Ti2Co4Al3 [P-3m1, no. 164] by PBEsol+DMFT => electronic specific-heat coefficient γ 35.883 mJ/(mol K²)
MoMnFeGa [F-43m, no. 216] by PBEsol+DMFT => electronic specific-heat coefficient γ 2.320 mJ/(mol K²)
Co2AlGe [P4/mmm, no. 123] by PBEsol+DMFT => electronic specific-heat coefficient γ 23.600 mJ/(mol K²)
Sr2NiCuSb2 [P-6m2], +1.2% biaxial strain in the (0001) plane by PBEsol+DMFT => electronic specific-heat coefficient γ 22.302 mJ/(mol K²)
Zr2Ti2C3 [C2/m, no. 12], (010) facet, 4.8 Å film by PBEsol+DMFT => electronic specific-heat coefficient γ 10.213 mJ/(mol K²)
Ti3Mn5Co3Zn [P3m1, no. 156] by PBEsol+DMFT => electronic specific-heat coefficient γ 64.24 mJ/(mol K²)
YZr2Rh [P4mm, no. 99] by PBEsol+DMFT => electronic specific-heat coefficient γ 12.412 mJ/(mol K²)
RuPtP [F-43m], -0.5% biaxial strain in the (110) plane by PBEsol+DMFT => electronic specific-heat coefficient γ 2.550 mJ/(mol K²)